With HSE, we obtain for KLiPO3F·H2O in P21/c a calculated E_gap of 7.00 eV. With r2SCAN+rVV10, we obtain for Sr2GeP2 in P21/c a calculated E_gap of 0.76 eV. With LDA, we obtain for Zr3SnH in Pm-3m a calculated E_gap of 0.00 eV. Calculations on InAl2PAs2 in Imm2 (at 1 GPa) with HSE yield a calculated E_gap of 2.19 eV. With HSE, we obtain for EuOBr in P4/nmm a calculated E_gap of 2.32 eV. With DD-RSH-CAM, we obtain for CuGaC4N4 in P-43m (+1.5% uniaxial strain along [111]) a calculated E_gap of 7.37 eV. Calculations on Rb2Al2O(OH)6 in Aea2 with HSE yield a calculated E_gap of 6.30 eV. With HSE, we obtain for AcGaF6 in R-3m a calculated E_gap of 8.61 eV.